Calculated properties

lanthanum monotelluride (LaTe) (#194); r2SCAN+rVV10; unit cell volume (4 atoms): 138.0 Å³
CsCl-type AgLa; WC; cell volume V: 53.08 Å³; number of atoms in the cell: 2; volume per atom: 26.54 Å³
barium strontium scandium selenide (BaSrSc₂Se₆) (#8); MACE-MPA-0+D3(BJ) (machine-learned potential); unit-cell volume: 561.7 Å³; number of formula units Z: 2; volume per atom: 28.08 Å³
La-Ag-In compound LaAg₅In₂ (#1); DFT-r2SCAN; unit cell volume: 1192 Å³; number of atoms in the cell: 56
InGaAsP (#25); DFT-PBEsol; volume of the unit cell: 95.83 Å³; number of atoms in the cell: 4
Fe2PtPd (Pmmm); DFT-PBEsol; unit-cell volume (4 atoms): 53.30 Å³
Ga₄P₃As (#215); SOGGA11; unit-cell volume: 167.6 Å³; number of formula units Z: 1
La2AsBi (R-3m); PET-OMAD-S (machine-learned potential); conventional cell volume (hexagonal axes, Z = 3): 387.3 Å³
cobalt diboride (CoB₂) (#59); DFT-r2SCAN; unit-cell volume: 46.19 Å³; number of formula units Z: 2
lithium hexafluorostannate (Li₂SnF₆) (#149); MS-B86bl; unit-cell volume (Z = 1): 111.5 Å³
Nb-Mn-Ni compound Nb₂Mn₃Ni (#194); DFT-r2SCAN; unit cell volume: 170.8 Å³; number of atoms in the cell: 12
AlVTe₂O₈ (#14); AM05; unit cell volume (Z = 4): 638.9 Å³
tantalum tungsten nitride (Ta₅WN₆) (#174); DFT-r2SCAN; volume of the conventional unit cell (12 atoms): 135.3 Å³
barium tin oxide (Ba₃SnO) (#74); optPBE-vdW; volume of the conventional unit cell (20 atoms): 660.6 Å³
La-Au-Bi compound La₃Au₃Bi₄ (#220); r2SCAN+rVV10; unit cell volume (40 atoms): 1104 Å³
Ge₂Bi₂S₅ (#164); optPBE-vdW; unit cell volume (9 atoms): 219.5 Å³